Simulation summary

NbCuNiTiZr metallic glass (atomic ratio Nb:Cu:Ni:Ti:Zr = 30:20:20:15:15); r²SCAN (remark: a learned potential made the glass; not converged); Seebeck coefficient (300 K) 3.3 μV/K
a-Mo3Si2; r²SCAN (remark: a learned potential made the glass; not converged); Seebeck coefficient (300 K) 0.9 μV/K
amorphous Mo51Y20Zr17Al12; r²SCAN (remark: a learned potential made the glass; not converged); Seebeck coefficient (300 K) 0.8 μV/K